Mo4K2O13 in P-1 | DFT (r2SCAN) | gap slope with pressure -13.3 meV/GPa | theoretical gap slope with log volume 0.37 eV | theoretical least direct gap slope with log volume 0.33 eV | hydrostatic bulk modulus 27.9 GPa
catamarcaite (Cu6GeWS8), (10-11) face, terminated by 4 S over Cu2S2, from the bulk band edges | DFT (r2SCAN) | surface ionization energy 5.44 eV
Mg5Sb in Cmmm, (100) face, slab thickness = 8.9 Å | DFT (LDA) (remark: doubtful: it includes the strain energy of another functional's geometry) | surface energy 0.80 J/m2
C5H10ClN3 in P2_1/c | r2SCAN+rVV10 shifted to the HSE06 gap | refractive index at 589 nm (at 33° from a) 1.60 | refractive index at 589 nm (along b) 1.70 | refractive index at 589 nm (at 19° from c) 1.75
In6NiMgSr2 in P-3m1 | DFT (r2SCAN) | width of hyperbolic range 0.00 eV | mean interband ε2 from 800 to 2500 nm 40
WPuN3 in R3c | DFT (r2SCAN) | theoretical band gap with spin-orbit coupling 0.00 eV
AuFeSr2O6 in R-3, (11-20) face, slab thickness = 11.2 Å | hybrid DFT (HSE06) (remark: not the ground state) | largest spin moment on one atom 3.482 μB
WC-type molybdenum monocarbide | DFT (LDA) | density of states within about 0.4 eV of the Fermi level 0.237 states/eV per atom
C26H38N4NiO4 in P-1 | r2SCAN+rVV10 | volume 8.2 Å³/atom
B2 RuV in Pm-3m, ε_biax = -1.5% in the (110) plane | DFT (LDA) | theoretical band gap 0.00 eV; vs measured: unstrained RuV (CsCl type, Pm-3m): band gap = 0 eV (a metal, no gap)
BeK4F6 in Cc | DFT (r2SCAN) | theoretical least direct gap 6.69 eV
Ru6ZrHf5 in Cmmm | DFT (r2SCAN) | plasma frequency 4.01 eV | rms Fermi velocity 7.58 ×10⁵ m/s | resistivity times mean free path 24.0 ×10⁻¹⁶ Ω m² | lowest plasma frequency 3.92 eV | highest plasma frequency 4.08 eV | resistivity times mean free path along best axis 23.4 ×10⁻¹⁶ Ω m²
TiAl3(112) (I4/mmm)/CdO(100) (Fm-3m), coincidence cell 2 | r2SCAN+rVV10 (remark: this method failed a lab check: work of separation) | work of separation 2.61 J/m²
Ti5Fe6Al in Immm | DFT (r2SCAN) | colour CIELAB (L*) 81 | colour CIELAB (a*) 0.00 | colour CIELAB (b*) -2 | colour CIELAB (C*) 2
PdS in P42/mmc | DFT (r2SCAN) | shear modulus 21.2 GPa | Young's modulus 59.7 GPa | Poisson ratio 0.41 | density 6.10 g/cm³ | hydrostatic bulk modulus 103 GPa | universal anisotropy index 4.4; vs measured: PdS (tetragonal, P42/m): density = 6.6 g/cm³ (298.15 K)
TiZr2HfO8 in Cmm2 | WC (remark: doubtful: it includes the strain energy of another functional's geometry) | energy of formation -3.37 eV/atom
V2Au3N in P-3m1, (0001) surface | DFT (r2SCAN) | surface energy 0.86 J/m2
Zn3Zr2Ti in P4/mmm | DFT-PBEsol | density of states within about 0.2 eV of the Fermi level 0.330 states/eV per atom | shear modulus (Hill average) 52.44 GPa | Young's modulus (Hill average) 137.4 GPa | elastic constant C11 153.5 GPa | elastic constant C12 100.6 GPa | elastic constant C13 106.0 GPa
Sn3Zr2S10 in P-3m1 | HSE06+D3(BJ) (remark: without LO-TO splitting) | top optical phonon 378 cm-1
K3ScCl6 in R-3, Y substituting for Sc, 1 in 4 | DFT (LDA) (remark: doubtful: it includes the strain energy of another functional's geometry) | substitution energy -0.43 eV
Fe2CuSr3O8 in Pmm2 | r2SCAN+U | nearest neighbours (Cu–O) 1.85 Å | nearest neighbours (Fe–O) 1.88 Å | nearest neighbours (Sr–O) 2.65 Å
BaP8 in P-1, Ge atom occupying a P lattice site (Ge(P)), Wyck. 2i, x/a = 0.1, y/b = 0.73, z/c = 0.96 | DD-RSH-CAM | transition level above valence band (+1/0) 0.28 eV | transition level below conduction band (+1/0) 1.18 eV | transition level above valence band (0/-1) 0.41 eV | transition level below conduction band (0/-1) 1.05 eV
Zn3CdS4 in P-43m, In atom occupying a Cd lattice site (In(Cd)), under the most favorable growth conditions for the defect | r2SCAN with HSE06 band edges (remark: further charges may be stable) | formation energy with Fermi level in mid gap -0.28 eV
Cd2ZrN2 in P-3m1 | DFT (r2SCAN) | theoretical band gap 0.00 eV